Au5CuSc6 [Cmmm, orthorhombic] by DFT-r2SCAN => Sc 3d partial density of states at the Fermi level per eV per Sc atom 0.77, Cu 3d partial density of states at the Fermi level per eV per Cu atom 0.13, Au 5d partial density of states at the Fermi level per eV per Au atom 0.086
Ti6CoAl2 [P-62m] by DFT-r2SCAN => Ti 3d partial density of states at the Fermi level per eV per Ti atom 1.14, Co 3d partial density of states at the Fermi level per eV per Co atom 0.52, Al 3p partial density of states at the Fermi level per eV per Al atom 0.26
Sc3CBi [Pm-3m, cubic] by DFT-r2SCAN => Sc 3d partial density of states at the Fermi level per eV per Sc atom 0.91, C 2p partial density of states at the Fermi level per eV per C atom 0.084, Bi 6s partial density of states at the Fermi level per eV per Bi atom 0.027, Bi 6p partial density of states at the Fermi level per eV per Bi atom 0.075
Au5Ge2Sb2 [C2/m, monoclinic] by DFT-r2SCAN => Au 5d partial density of states at the Fermi level per eV per Au atom 0.12, Ge 4s partial density of states at the Fermi level per eV per Ge atom 0.10, Ge 4p partial density of states at the Fermi level per eV per Ge atom 0.50, Sb 5s partial density of states at the Fermi level per eV per Sb atom 0.049, Sb 5p partial density of states at the Fermi level per eV per Sb atom 0.62
CrHf6Te2 [P-62m, hexagonal] by DFT-r2SCAN => Hf 5d partial density of states at the Fermi level per eV per Hf atom 0.64, Cr 3d partial density of states at the Fermi level per eV per Cr atom 0.72, Te 5s partial density of states at the Fermi level per eV per Te atom 0.009, Te 5p partial density of states at the Fermi level per eV per Te atom 0.048
AlCu2Se2S [Cc, monoclinic] by DFT-r2SCAN => Cu 3d partial density of states at the Fermi level per eV per Cu atom 0.67, Al 3p partial density of states at the Fermi level per eV per Al atom 0.047, Se 4p partial density of states at the Fermi level per eV per Se atom 0.54, S 3p partial density of states at the Fermi level per eV per S atom 0.59
In3AuLa2 [Pmm2, orthorhombic] by DFT-r2SCAN => La 5d partial density of states at the Fermi level per eV per La atom 1.05, La 4f partial density of states at the Fermi level per eV per La atom 0.096, Au 5d partial density of states at the Fermi level per eV per Au atom 0.083, In 5s partial density of states at the Fermi level per eV per In atom 0.023, In 5p partial density of states at the Fermi level per eV per In atom 0.34
NiTeSe3 [C2/m, monoclinic] by DFT-r2SCAN => Ni 3d partial density of states at the Fermi level per eV per Ni atom 0.68, Te 5s partial density of states at the Fermi level per eV per Te atom 0.016, Te 5p partial density of states at the Fermi level per eV per Te atom 0.42, Se 4p partial density of states at the Fermi level per eV per Se atom 0.31
WTa2Ti [Fm-3m, cubic] by DFT-r2SCAN => Ti 3d partial density of states at the Fermi level per eV per Ti atom 1.37, Ta 5d partial density of states at the Fermi level per eV per Ta atom 0.84, W 5d partial density of states at the Fermi level per eV per W atom 0.59
AuTi4C2Sb [P-6m2, hexagonal] by DFT-r2SCAN => Ti 3d partial density of states at the Fermi level per eV per Ti atom 0.83, Au 5d partial density of states at the Fermi level per eV per Au atom 0.11, C 2p partial density of states at the Fermi level per eV per C atom 0.075, Sb 5s partial density of states at the Fermi level per eV per Sb atom 0.013, Sb 5p partial density of states at the Fermi level per eV per Sb atom 0.20
Ta4Ti2C3P3 [C2/c, monoclinic] by DFT-r2SCAN => Ti 3d partial density of states at the Fermi level per eV per Ti atom 0.49, Ta 5d partial density of states at the Fermi level per eV per Ta atom 0.34, C 2p partial density of states at the Fermi level per eV per C atom 0.044, P 3p partial density of states at the Fermi level per eV per P atom 0.065
Al3Ga4ZnBa2 [P-4m2, tetragonal] by DFT-r2SCAN => Ba 5d partial density of states at the Fermi level per eV per Ba atom 0.28, Zn 3d partial density of states at the Fermi level per eV per Zn atom 0.013, Ga 4s partial density of states at the Fermi level per eV per Ga atom 0.052, Ga 4p partial density of states at the Fermi level per eV per Ga atom 0.38, Al 3p partial density of states at the Fermi level per eV per Al atom 0.21